Simulation summary

NbFeP in Pnma, #62; r2SCAN meta-GGA; highest phonon energy 55 meV
TiTaC2 in R-3m, #166; r2SCAN meta-GGA; highest phonon energy 91 meV
NiCu3 in I4/mmm, #139; r2SCAN meta-GGA; highest phonon energy 35 meV
NdAuIn in P-62m; r2SCAN meta-GGA; highest phonon energy 20 meV
CaPt5 in P6/mmm, #191; r2SCAN meta-GGA; highest phonon energy 31 meV
CaZnGe in P-6m2, #187; r2SCAN meta-GGA; highest phonon energy 31 meV
chalcopyrite magnesium germanium diphosphide, CB electrons; PBEsol on HSE06 bands with spin–orbit coupling; highest phonon energy 51 meV
Ti8ON7 in Fm-3m, #225; r2SCAN meta-GGA; highest phonon energy 84 meV
ordered TiGe0.5Si1.5 in C2221, #20; r2SCAN meta-GGA; highest phonon energy 52 meV
Mg2IrAg2 in I4/mmm, #139; PBEsol with spin–orbit coupling; highest phonon energy 40 meV
ZnO (zinc monoxide) in F-43m, #216, hole transport; PBEsol on HSE06 bands with spin–orbit coupling; highest phonon energy 71 meV
L12 ScPd3 in Pm-3m, #221; r2SCAN meta-GGA; highest phonon energy 27 meV
rock-salt yttrium monoselenide; r2SCAN meta-GGA; highest phonon energy 26 meV
zinc-blende ZnSe in F-43m, #216, CB electrons; PBEsol on HSE06 bands; highest phonon energy 31 meV
breithauptite (nickel monoantimonide) in P63/mmc, #194; PBEsol with spin–orbit coupling; highest phonon energy 34 meV
BaPtSi in P213, #198; PBEsol with spin–orbit coupling; highest phonon energy 46 meV